Q: What does r²SCAN+rVV10 give for cubic Cs2SrMgI6 in #225?
A: The principal EFG component V_zz at the Cs site is 0.00 ×10²¹ V/m², the principal EFG component V_zz at the Sr site is 0.00 ×10²¹ V/m², the principal EFG component V_zz at the Mg site is 0.00 ×10²¹ V/m², the principal EFG component V_zz at the I site is 18.6 ×10²¹ V/m², the iodine electric field gradient (EFG) asymmetry parameter is 0.00 and the magnitude of e²qQ/h at the I site is 309 MHz.

Task: estimate the r²SCAN result for hexagonal Zr4AlPN2 in #187.
Answer: occupation n_4d per Zr atom 2.8, occupied Zr 4d band center relative to the Fermi level -3.15 eV, occupation n_3p per Al atom 2.2, occupied Al 3p band center relative to the Fermi level -2.42 eV, occupation n_3p per P atom 3.8 and occupied P 3p band center relative to the Fermi level -3.63 eV

Q: What does r²SCAN give for La2Mg4IrCu in Amm2?
A: The shortest Mg–Ir bond length is 2.77 angstrom, the shortest Mg–Cu bond length is 2.82 angstrom, the shortest La–Ir bond length is 2.91 angstrom and the shortest La–Cu bond length is 2.96 angstrom.

Q: What does HSE give for a fluorine-for-oxygen substitution paired with a fluorine-for-oxygen substitution in quartz (SiO2) in #154?
A: The binding energy E_b for (F(O)-F(O))•• from F(O)• + F(O)• (energy released on pairing) is -0.59 eV, the binding energy E_b for (F(O)-F(O))× from F(O)′ + F(O)• (energy released on pairing) is 3.03 eV and the binding energy E_b for (F(O)-F(O))′′ from F(O)′ + F(O)′ (energy released on pairing) is -0.82 eV.

Task: estimate the HSE result for a neutral vacancy on the scandium sublattice in hexagonal Mg3Sc3Rh2 in #189 (24-atom cell).
Answer: near-Fermi-level density of states (DOS, window half-width ≈ 0.4 eV) 0.529 states/eV per atom

Task: estimate the r²SCAN+rVV10 result for monoclinic Zn3TeSe2O4 in #4.
Answer: volume per atom 16.2 Å³/atom

Task: estimate the r²SCAN result for orthorhombic CuCoSnS4 in #74.
Answer: E above hull 3 meV per atom, cohesive energy (E_coh) 3.88 eV per atom, ρ 4.92 g/cm^3 and formation energy per atom including spin-orbit coupling -0.488 eV per atom

Q: What does r²SCAN+rVV10 give for monoclinic BaAu2BiSb in #11?
A: The bare intraband plasma frequency ħω_p is 3.77 eV, the minimum unscreened ħω_p over polarizations is 2.23 eV, the lowest-energy plasmon is 10.93 eV, the solar energy absorption of an opaque layer is 46 %, the light transmittance τ_v of a 10 nm layer is 29 % and the spectral width of the indefinite-permittivity range is 0.00 eV.